First-principles data

At the DFT (r2SCAN) level, Pd3AgB [Amm2] shows a maximum ρλ over the transport axes of 13.2 ×10⁻¹⁶ Ω m².

According to DFT (r2SCAN), Nb6Mn5Fe [Immm] has a maximum ρλ over the transport axes of 21.8 ×10⁻¹⁶ Ω m².

According to r²SCAN+U, Ca2NiVO6 [P21/m] has a maximum ρλ over the transport axes of 59.3 ×10⁻¹⁶ Ω m² and a spin polarisation of the current of 100 %.

According to DFT (r2SCAN), ThPu2N4 [Cmcm] has a maximum ρλ over the transport axes of 380 ×10⁻¹⁶ Ω m² and a spin polarisation of the current of 100 %.

At the DFT (r2SCAN) level, Ti4AlC2Se [P-6m2] shows a maximum ρλ over the transport axes of 63.1 ×10⁻¹⁶ Ω m².

At the DFT (r2SCAN) level, NbPt12Al3 [P4/mmm] shows a maximum ρλ over the transport axes of 28.4 ×10⁻¹⁶ Ω m².

According to DFT (r2SCAN), MgAg4Au4 [I4/mmm] has a maximum ρλ over the transport axes of 12.1 ×10⁻¹⁶ Ω m².

At the DFT (r2SCAN) level, GdPdIn2 [Cmcm] shows a maximum ρλ over the transport axes of 22.6 ×10⁻¹⁶ Ω m² and a spin polarisation of the current of -22 %.

According to DFT (r2SCAN), CaCuAl [P-62m] has a maximum ρλ over the transport axes of 14.0 ×10⁻¹⁶ Ω m².

According to DFT (r2SCAN), La2Ir3PtSn4 [P-4m2] has a maximum ρλ over the transport axes of 77.3 ×10⁻¹⁶ Ω m².

At the DFT (r2SCAN) level, Ta3Ru5 [Cmmm] shows a maximum ρλ over the transport axes of 15.5 ×10⁻¹⁶ Ω m².

According to DFT (r2SCAN), Y6PtSe4 [Cmcm] has a maximum ρλ over the transport axes of 50.8 ×10⁻¹⁶ Ω m².

According to DFT (r2SCAN), Sc3MgHf2 [P4/mmm] has a maximum ρλ over the transport axes of 46.5 ×10⁻¹⁶ Ω m².

According to DFT (r2SCAN), Tm3Rh3Ga8 [Immm] has a maximum ρλ over the transport axes of 29.5 ×10⁻¹⁶ Ω m².

At the DFT (r2SCAN) level, La2Mg4NiCu [Amm2] shows a maximum ρλ over the transport axes of 37.4 ×10⁻¹⁶ Ω m².

At the r²SCAN+rVV10 level, TlAg5Te4 [Immm] shows a maximum ρλ over the transport axes of 66.3 ×10⁻¹⁶ Ω m².

According to DFT (r2SCAN), Ti2Ni9In [P4/mmm] has a maximum ρλ over the transport axes of 30.3 ×10⁻¹⁶ Ω m² and a spin polarisation of the current of -7 %.

According to DFT (r2SCAN), BaMg4Zn4 [P4_2/nmc] has a maximum ρλ over the transport axes of 24.0 ×10⁻¹⁶ Ω m².

According to DFT (r2SCAN), Zr4MnZn3 [P4/mmm] has a maximum ρλ over the transport axes of 52.5 ×10⁻¹⁶ Ω m² and a spin polarisation of the current of -5 %.

At the DFT (r2SCAN) level, MgZr5Co6 [Immm] shows a maximum ρλ over the transport axes of 28.7 ×10⁻¹⁶ Ω m² and a spin polarisation of the current of 42 %.

According to DFT (r2SCAN), FeAsSe [Pmn2_1] has a maximum ρλ over the transport axes of 162 ×10⁻¹⁶ Ω m².

At the DFT (r2SCAN) level, Ba8PtAu2 [C2/m] shows a maximum ρλ over the transport axes of 51.6 ×10⁻¹⁶ Ω m².

At the DFT (r2SCAN) level, Y6Co2In [Immm] shows a maximum ρλ over the transport axes of 56.1 ×10⁻¹⁶ Ω m² and a spin polarisation of the current of 21 %.

At the DFT (r2SCAN) level, CaFe4Ge6 [I-42m] shows a maximum ρλ over the transport axes of 115 ×10⁻¹⁶ Ω m².